Computed values

1. Sr₄RhAg₂ intermetallic (C2/m): PBEsol unit-cell volume (Z = 2) 448.9 Å³, volume per atom 32.07 Å³
2. TaRh₂ intermetallic (C2/m): r2SCAN volume of the unit cell 180.7 Å³, number of atoms in the cell 12, volume per atom 15.06 Å³
3. Ba(BF₄)(PF₆) (P6̄2m): r2SCAN cell volume V (39 atoms) 578.8 Å³
4. Pt₅Cu intermetallic (Cmmm): r2SCAN volume of the unit cell 176.5 Å³, number of atoms in the cell 12, volume per atom 14.71 Å³
5. Sr₂Pd₂Au₂As₂BiSb (Imma): r2SCAN unit-cell volume (Z = 4) 940.0 Å³
6. Zn₅In intermetallic (R32): PBE cell volume (hexagonal axes) 322.1 Å³, number of formula units Z 3
7. LaMg2InSi (I4mm): r2SCAN volume of the unit cell 240.1 Å³, number of formula units Z 2
8. Ti₅Zn₂GaN₂ (titanium zinc gallium nitride) (P6̄m2): r2SCAN volume of the unit cell (10 atoms) 136.9 Å³
9. Fe₅Cu₃ intermetallic (I4/mmm): MACE-MPA-0 (machine-learned potential) unit cell volume 191.2 Å³, number of formula units Z 2
10. zinc-blende BP (F4̄3m): PET-OMat-S (machine-learned potential) cell volume 93.93 Å³, number of formula units Z 4, volume per atom 11.74 Å³
11. InGaTe3 (R32): r2SCAN+D3(BJ)-ATM cell volume V (hexagonal axes, Z = 6) 897.1 Å³, volume per atom 29.90 Å³
12. CrZrSe₄ (chromium zirconium selenide) (P2/m): r2SCAN+rVV10 cell volume 136.7 Å³, number of atoms in the cell 6
13. La₄NiGa₃ intermetallic (Pmm2): r2SCAN cell volume V 211.6 Å³, number of atoms in the cell 8, volume per atom 26.45 Å³
14. InGa₂P₂Sb (Cm): HSE06 unit-cell volume 597.9 Å³, number of atoms in the cell 24
15. ordered Cs₀.₅Rb₀.₅InO (Cm): LDA cell volume 296.6 Å³, number of atoms in the cell 12
16. Sn5Ge3 (P-43m): PBE volume of the unit cell 255.4 Å³, number of formula units Z 1
17. B1 BaTe: PBE cell volume V 353.9 Å³, number of formula units Z 4
18. ScNi₂P₂ (scandium nickel phosphide) (I4/mmm): r2SCAN unit cell volume 129.0 Å³, number of formula units Z 2
19. TiZrCoSi2 (C2/m): r2SCAN unit cell volume 295.7 Å³, number of formula units Z 4, volume per atom 14.79 Å³
20. Ti₃VS₈ (titanium vanadium sulfide) (Immm): MACE-MPA-0 (machine-learned potential) unit cell volume (24 atoms) 457.0 Å³
21. RbZrTi₄NbSi₁₀As₂ (Imm2): r2SCAN volume of the conventional unit cell (38 atoms) 633.5 Å³
22. Rb₃TlNa₂Li₂Te₄ (Fmm2): HSE06 volume of the conventional unit cell 1648 Å³, number of atoms in the cell 48, volume per atom 34.33 Å³
23. ScRh2PtB (P4/mmm): PBEsol unit cell volume 69.19 Å³, number of atoms in the cell 5
24. HfGeSe (P4/nmm): r2SCAN cell volume (6 atoms) 112.7 Å³
25. NaAgCdSnS₄ (I4̄): MACE-MPA-0 (machine-learned potential) cell volume V 423.3 Å³, number of atoms in the cell 16, volume per atom 26.46 Å³
26. WBe4C3 (P63/mmc): r2SCAN+rVV10 cell volume V (Z = 2) 120.5 Å³
27. AgGaBr₄ (silver gallium bromide) (C2/m): PBE+D3(BJ) cell volume (12 atoms) 321.7 Å³
28. zinc-blende HgSe: BLYP+D3(BJ) cell volume (8 atoms) 232.2 Å³
29. Zr₃Mo₃C₄ (zirconium molybdenum carbide) (C2): optPBE-vdW conventional cell volume (Z = 2) 270.9 Å³
30. ordered Ga₀.₅In₀.₅As₀.₅Sb₀.₅ (R3m): rev-vdW-DF2 conventional cell volume (hexagonal axes, 12 atoms) 362.2 Å³
31. Ta5Pd (P4/mmm): r2SCAN unit cell volume (6 atoms) 105.4 Å³
32. Zn2OSe (P21/c): r2SCAN+rVV10 unit cell volume 551.4 Å³, number of formula units Z 8, volume per atom 17.23 Å³